DFT results

According to r2SCAN meta-GGA, Sc5PtIn4 (space group P4/mmm) has a plasma frequency of 3.98 eV, a Fermi-surface rms average of v<sub>F</sub> of 4.65 ×10⁵ m/s, a resistivity–mean free path product (ρλ) of 16.0 ×10⁻¹⁶ Ω m², a ħω_p,min of 3.54 eV, a largest principal value of ω<sub>p</sub> of 4.18 eV and a product of resistivity and electron mean free path along the most favourable axis of 14.7 ×10⁻¹⁶ Ω m². According to r2SCAN meta-GGA, Au1 Ta2 Zn1 (space group Cmm2, orthorhombic) has a plasma frequency of 5.34 eV, a Fermi-surface rms average of v<sub>F</sub> of 5.56 ×10⁵ m/s, a resistivity–mean free path product (ρλ) of 10.8 ×10⁻¹⁶ Ω m², a ħω_p,min of 4.46 eV, a largest principal value of ω<sub>p</sub> of 5.77 eV and a product of resistivity and electron mean free path along the most favourable axis of 8.87 ×10⁻¹⁶ Ω m².